According to r2SCAN shifted to the HSE06 gap, INiO6Ra [P312, No. 149] has a calculated offset of the absorption onset above the band gap of 0.10 eV, an energy at which direct absorption first reaches 10 per micrometre of 3.47 eV, an α at 589 nm (direct transitions only) of 0.00 per μm and an ideal solar cell efficiency for a 0.5 μm thick absorber with direct absorption only of 11.7 %.
According to r2SCAN+rVV10 shifted to the HSE06 gap, C14H17N3S [P-1] has a calculated offset of the absorption onset above the band gap of 0.01 eV, an energy at which direct absorption first reaches 10 per micrometre of 2.43 eV, an α at 589 nm (direct transitions only) of 0.00 per μm and an ideal solar cell efficiency for a 0.5 μm thick absorber with direct absorption only of 13.7 %.
At the r2SCAN shifted to the HSE06 gap level, Ac2CuO8Os [P-1, No. 2] shows a calculated offset of the absorption onset above the band gap of 0.06 eV, an energy at which direct absorption first reaches 10 per micrometre of 1.04 eV and an ideal solar cell efficiency for a 0.5 μm thick absorber with direct absorption only of 29.2 %.
At the r2SCAN shifted to the HSE06 gap level, PRhSe [P21/c, No. 14] shows a calculated offset of the absorption onset above the band gap of 0.62 eV, an energy at which direct absorption first reaches 10 per micrometre of 1.88 eV, an α at 589 nm (direct transitions only) of 26 per μm and an ideal solar cell efficiency for a 0.5 μm thick absorber with direct absorption only of 15.7 %.
At the r2SCAN+rVV10 shifted to the HSE06 gap level, AsGeP [P1, No. 1] shows a calculated offset of the absorption onset above the band gap of 0.48 eV, an energy at which direct absorption first reaches 10 per micrometre of 1.75 eV, an α at 589 nm (direct transitions only) of 19 per μm and an ideal solar cell efficiency for a 0.5 μm thick absorber with direct absorption only of 15.2 %.
At the r2SCAN shifted to the HSE06 gap level, Cu2MgS8Sn3 [R-3m, No. 166] shows a calculated offset of the absorption onset above the band gap of 0.14 eV, an energy at which direct absorption first reaches 10 per micrometre of 2.15 eV, an α at 589 nm (direct transitions only) of 7.4 per μm and an ideal solar cell efficiency for a 0.5 μm thick absorber with direct absorption only of 28.3 %.
According to r2SCAN+rVV10 shifted to the HSE06 gap, Cl2S2U [C2/m, No. 12] has a calculated offset of the absorption onset above the band gap of 0.10 eV, an energy at which direct absorption first reaches 10 per micrometre of 3.37 eV, an α at 589 nm (direct transitions only) of 0.00 per μm and an ideal solar cell efficiency for a 0.5 μm thick absorber with direct absorption only of 7.8 %.
At the r2SCAN+rVV10 shifted to the HSE06 gap level, K2PtSeTe [Imm2, No. 44] shows a calculated offset of the absorption onset above the band gap of 0.78 eV, an energy at which direct absorption first reaches 10 per micrometre of 2.68 eV, an α at 589 nm (direct transitions only) of 0.00 per μm and an ideal solar cell efficiency for a 0.5 μm thick absorber with direct absorption only of 8.3 %.
According to r2SCAN shifted to the HSE06 gap, Ba4MgN6Si2 [Fddd, No. 70] has a calculated offset of the absorption onset above the band gap of 0.20 eV, an energy at which direct absorption first reaches 10 per micrometre of 3.32 eV, an α at 589 nm (direct transitions only) of 0.00 per μm and an ideal solar cell efficiency for a 0.5 μm thick absorber with direct absorption only of 6.7 %.
At the r2SCAN shifted to the HSE06 gap level, Ag5F12Rh2 [C2/m, No. 12] shows a calculated offset of the absorption onset above the band gap of 0.06 eV, an energy at which direct absorption first reaches 10 per micrometre of 1.93 eV and an ideal solar cell efficiency for a 0.5 μm thick absorber with direct absorption only of 23.4 %.
According to r2SCAN+rVV10 shifted to the HSE06 gap, AsBaCdI [R-3m, No. 166] has a calculated offset of the absorption onset above the band gap of 0.55 eV, an energy at which direct absorption first reaches 10 per micrometre of 1.97 eV, an α at 589 nm (direct transitions only) of 11 per μm and an ideal solar cell efficiency for a 0.5 μm thick absorber with direct absorption only of 17.8 %.
At the r2SCAN+rVV10 shifted to the HSE06 gap level, DySe6Tl3Tm2 [C2/m, No. 12] (remark: 4f levels left out) shows a calculated offset of the absorption onset above the band gap of 1.34 eV, an energy at which direct absorption first reaches 10 per micrometre of 3.41 eV, an α at 589 nm (direct transitions only) of 0.00 per μm and an ideal solar cell efficiency for a 0.5 μm thick absorber with direct absorption only of 3.0 %.
According to r2SCAN shifted to the HSE06 gap+SOC, Mg2PbRb4Sn [Amm2, No. 38] has a calculated offset of the absorption onset above the band gap of 0.40 eV, an energy at which direct absorption first reaches 10 per micrometre of 1.26 eV, an α at 589 nm (direct transitions only) of 63 per μm and an ideal solar cell efficiency for a 0.5 μm thick absorber with direct absorption only of 2.0 %.
According to r2SCAN+rVV10 shifted to the HSE06 gap, ordered Ba0.5Ca0.5Te [C2/m, No. 12] has a calculated offset of the absorption onset above the band gap of 0.57 eV, an energy at which direct absorption first reaches 10 per micrometre of 3.05 eV, an α at 589 nm (direct transitions only) of 0.00 per μm and an ideal solar cell efficiency for a 0.5 μm thick absorber with direct absorption only of 6.1 %.
According to r2SCAN+rVV10 shifted to the HSE06 gap, C13H13ClN2O [P-1] has a calculated offset of the absorption onset above the band gap of 0.09 eV, an energy at which direct absorption first reaches 10 per micrometre of 2.56 eV, an α at 589 nm (direct transitions only) of 0.00 per μm and an ideal solar cell efficiency for a 0.5 μm thick absorber with direct absorption only of 11.1 %.
According to r2SCAN shifted to the HSE06 gap, MgGeP2 [P-4m2] has a calculated offset of the absorption onset above the band gap of 0.14 eV, an energy at which direct absorption first reaches 10 per micrometre of 2.71 eV, an α at 589 nm (direct transitions only) of 5.1 per μm and an ideal solar cell efficiency for a 0.5 μm thick absorber with direct absorption only of 27.5 %.
According to r2SCAN+U shifted to the HSE06 gap, Ba3MnO9Sb2 [P-3m1, No. 164] has a calculated offset of the absorption onset above the band gap of 0.88 eV, an energy at which direct absorption first reaches 10 per micrometre of 3.50 eV, an α at 589 nm (direct transitions only) of 1.9 per μm and an ideal solar cell efficiency for a 0.5 μm thick absorber with direct absorption only of 10.8 %.
According to r2SCAN shifted to the HSE06 gap, BiO4Rb2Tl [I-4, No. 82] has a calculated offset of the absorption onset above the band gap of 0.49 eV, an energy at which direct absorption first reaches 10 per micrometre of 2.38 eV, an α at 589 nm (direct transitions only) of 0.00 per μm and an ideal solar cell efficiency for a 0.5 μm thick absorber with direct absorption only of 11.1 %.
According to r2SCAN+rVV10 shifted to the HSE06 gap, Se6SnTl2Zr2 [C2/m, No. 12] has a calculated offset of the absorption onset above the band gap of 0.36 eV, an energy at which direct absorption first reaches 10 per micrometre of 1.96 eV, an α at 589 nm (direct transitions only) of 17 per μm and an ideal solar cell efficiency for a 0.5 μm thick absorber with direct absorption only of 20.1 %.
According to r2SCAN+rVV10 shifted to the HSE06 gap, KLi2S4V [Ama2, No. 40] has a calculated offset of the absorption onset above the band gap of 0.20 eV, an energy at which direct absorption first reaches 10 per micrometre of 2.99 eV, an α at 589 nm (direct transitions only) of 0.00 per μm and an ideal solar cell efficiency for a 0.5 μm thick absorber with direct absorption only of 9.1 %.
At the r2SCAN+rVV10 shifted to the HSE06 gap level, Cs2S3Ti [Cmcm, No. 63] shows a calculated offset of the absorption onset above the band gap of 0.00 eV, an energy at which direct absorption first reaches 10 per micrometre of 2.30 eV, an α at 589 nm (direct transitions only) of 0.00 per μm and an ideal solar cell efficiency for a 0.5 μm thick absorber with direct absorption only of 17.8 %.
At the r2SCAN shifted to the HSE06 gap level, Ag3Bi3SnS8 [R-3m] shows a calculated offset of the absorption onset above the band gap of 0.63 eV, an energy at which direct absorption first reaches 10 per micrometre of 2.07 eV, an α at 589 nm (direct transitions only) of 11 per μm and an ideal solar cell efficiency for a 0.5 μm thick absorber with direct absorption only of 15.6 %.
At the r2SCAN+rVV10 shifted to the HSE06 gap level, Cl4Pd [C2/c, No. 15] shows a calculated offset of the absorption onset above the band gap of 0.09 eV, an energy at which direct absorption first reaches 10 per micrometre of 2.13 eV, an α at 589 nm (direct transitions only) of 6.7 per μm and an ideal solar cell efficiency for a 0.5 μm thick absorber with direct absorption only of 23.1 %.
According to r2SCAN+U shifted to the HSE06 gap, Ba2NbO6V [I4/mmm, No. 139] has a calculated offset of the absorption onset above the band gap of 1.91 eV, an energy at which direct absorption first reaches 10 per micrometre of 3.74 eV, an α at 589 nm (direct transitions only) of 0.025 per μm and an ideal solar cell efficiency for a 0.5 μm thick absorber with direct absorption only of 1.4 %.